First-principles data

## CdZn2S3(101) surface (space group Cc), top layer S, then CdZn2S
DFT-r2SCAN results
average surface formation energy: 0.50 J/m2
mean tensile surface stress averaged over in-plane directions: 0.2 N/m

## W2RhIr5 (space group Amm2), (001) surface, ending in 2 Ir over WRh and, on the other side, ending in 2 Ir over WIr
DFT-r2SCAN results
average surface formation energy: 3.03 J/m2
mean tensile surface stress averaged over in-plane directions: 3.5 N/m

## Pd25Ge9(10-11) surface (space group P-3), top layer 2 Pd (out of 3 Pd), then Pd and, on the other side, top layer Pd (out of 3 Pd), then Pd
DFT-r2SCAN results
average surface formation energy: 1.46 J/m2
mean tensile surface stress averaged over in-plane directions: 1.8 N/m

## CaLaFe2O6 (space group Pmn21), (100) surface, ending in 2 O over 2 Fe and, on the other side, ending in CaLaO2 over 2 O
DFT-r2SCAN results
average surface formation energy: 1.30 J/m2
mean tensile surface stress averaged over in-plane directions: 2.1 N/m

## Ti2SnC MAX phase (space group P63/mmc), (10-11) surface, ending in Sn over Ti and C and, on the other side, ending in Ti over C
DFT-r2SCAN results
average surface formation energy: 1.76 J/m2
mean tensile surface stress averaged over in-plane directions: 2.3 N/m

## LaY3O6(20-1) surface (space group C2), top layer YO3, then 2 La and, on the other side, top layer LaO2, then Y2O
DFT-r2SCAN results
average surface formation energy: 1.12 J/m2
energy of occupied surface states above the valence band maximum: 0.24 eV
unoccupied surface-state depth (E_c − E_ss): 0.58 eV
mean tensile surface stress averaged over in-plane directions: 0.6 N/m

## ZrCo3B2 (space group R-3m), (11-20) surface, ending in B over 2 B and, on the other side, ending in Zr3Co3 over B
DFT-r2SCAN results
average surface formation energy: 2.90 J/m2
mean tensile surface stress averaged over in-plane directions: 1.3 N/m

## Ag2CdGeTe2Se2 (space group C2), (20-1) surface, ending in Ag over Se and, on the other side, ending in Te over Ge
r2SCAN+rVV10 results
average surface formation energy: 0.45 J/m2
mean tensile surface stress averaged over in-plane directions: 0.4 N/m